PET-OMat-S+D3(BJ) (machine-learned potential) run on Cd3S2Se [Cmc21] finished: volume of the unit cell (24 atoms) = 631.9 Å³, volume per atom = 26.33 Å³
DFT-PBEsol run on BiAsS4 [I-4] finished: volume of the unit cell = 289.8 Å³, number of formula units Z = 2
DFT-r2SCAN run on ScO2 [Immm] finished: cell volume (12 atoms) = 132.0 Å³
DFT-PBEsol run on NaLiLa2Sn4O12 [Pm] finished: unit cell volume (20 atoms) = 256.3 Å³, volume per atom = 12.82 Å³
EAM (force field) run on alpha-Fe finished: cell volume (2 atoms) = 23.28 Å³
HSEsol+SOC run on B4 Nb3 Ti1 [Pmm2] finished: cell volume V (8 atoms) = 87.17 Å³
DFT-PBEsol run on Cu2 Ge5 Si1 Sr2 [Amm2] finished: unit-cell volume (20 atoms) = 383.6 Å³
r²SCAN+U run on Co1 Cu1 Mg1 O3 [P2_1/m] finished: unit cell volume (72 atoms) = 698.4 Å³, volume per atom = 9.700 Å³
DFT-HSE06 run on O6 Pb2 Zr1 [Cmmm] finished: unit cell volume (Z = 4) = 484.6 Å³
DFT-HSE06 run on Cu4MgS3 [P-43m] finished: cell volume (Z = 1) = 125.8 Å³, volume per atom = 15.72 Å³
DFT-r2SCAN run on Cu3 Ir2 Os3 [R3m] finished: conventional cell volume (hexagonal axes) = 321.1 Å³, number of atoms in the cell = 24
B3LYP run on KV2O4(IO3)3 [Ima2] finished: volume of the unit cell (76 atoms) = 1260 Å³
PET-OMat-S+D3(BJ) (machine-learned potential) run on Al2 S1 Se1 [R3m] finished: unit cell volume (hexagonal axes) = 274.2 Å³, number of formula units Z = 3
r²SCAN+rVV10 run on C3 Os1 W3 [P3m1] finished: volume of the unit cell = 153.0 Å³, number of atoms in the cell = 14
r²SCAN+rVV10 run on Ge1 Na1 O5 Ta1 [C2/c] finished: cell volume = 404.5 Å³, number of formula units Z = 4
r²SCAN+rVV10 run on Bi1 Rb3 Se8 U3 [R-3m] finished: volume of the conventional unit cell (hexagonal axes) = 1500 Å³, number of formula units Z = 3
DFT (LDA) run on Nb [Fd-3m] finished: unit cell volume (24 atoms) = 426.1 Å³
DFT-PBE run on NaCl-type RbI finished: cell volume (Z = 4) = 420.6 Å³, volume per atom = 52.57 Å³
PET-OMat-S (machine-learned potential) run on HgSb2SeSCl2 [Cm] (remark: doubtful: it relaxed to a cell whose proportions differ from the given one's by over 8%) finished: unit cell volume (14 atoms) = 442.0 Å³, volume per atom = 31.57 Å³
DFT (LDA) run on ordered CdSe0.5Te0.5 [P-4m2] finished: unit cell volume (4 atoms) = 120.9 Å³
DFT-PBEsol run on BaRa3F8 [Pm-3m] finished: volume of the unit cell = 248.0 Å³, number of formula units Z = 1, volume per atom = 20.66 Å³
r²SCAN+rVV10 run on Bi1 Cl6 Cs1 Hg2 [Pc] finished: unit cell volume = 599.6 Å³, number of formula units Z = 2
MACE-MPA-0 (machine-learned potential) run on Ag1 Au5 In4 Sb4 [P-1] finished: unit cell volume = 350.3 Å³, number of atoms in the cell = 14, volume per atom = 25.02 Å³
DFT-HSE06 run on CaPt2Au4 [I4/mmm] finished: cell volume (14 atoms) = 260.9 Å³
r²SCAN+rVV10 run on Bi3 S6 Si1 [Cmc2_1] finished: conventional cell volume = 988.4 Å³, number of formula units Z = 4, volume per atom = 24.71 Å³
PET-OMat-S (machine-learned potential) run on Cr1 Hf1 N2 [P-6m2] finished: unit cell volume = 39.46 Å³, number of formula units Z = 1
DFT-r2SCAN run on Au2 Cs2 O1 Tl2 [C2/m] finished: unit cell volume = 421.3 Å³, number of atoms in the cell = 14
DFT-PBEsol run on Co1 Pd1 [P-3m1] finished: unit cell volume = 50.74 Å³, number of formula units Z = 2
DFT-r2SCAN run on In2CuGa [P4/mmm] finished: unit cell volume = 78.28 Å³, number of formula units Z = 1
GFN1-xTB (tight binding) run on Ga2AlP3 [P3m1] finished: volume of the conventional unit cell (Z = 1) = 132.7 Å³, volume per atom = 22.12 Å³
DFT-PBEsol run on CdBi2HfO6 [R3] finished: conventional cell volume (hexagonal axes) = 434.3 Å³, number of formula units Z = 3
r²SCAN+rVV10 run on Cu1 In5 Te8 [P-42m] finished: cell volume V (14 atoms) = 477.8 Å³